Computed values

vdW-DF3-opt1 run on monoclinic CuHg2InTe4 (Cm, No. 8) (remark: without LO-TO splitting) finished: highest-frequency Γ mode without LO–TO splitting = 175 cm^-1
PET-OMat-S (machine-learned potential) run on MnIr2Ga (Fm-3m) (remark: without LO-TO splitting) finished: highest-frequency Γ mode without LO–TO splitting = 232 cm^-1
r2SCAN+rVV10 run on Ruddlesden–Popper Cs2SnI2Cl2 (I4/mmm, No. 139) (remark: has imaginary modes; without LO-TO splitting) finished: highest-frequency Γ mode without LO–TO splitting = 114 cm^-1
PET-OMat-S (machine-learned potential) run on tetragonal MoCoGa (I4mm, No. 107) (remark: without LO-TO splitting) finished: highest-frequency Γ mode without LO–TO splitting = 240 cm^-1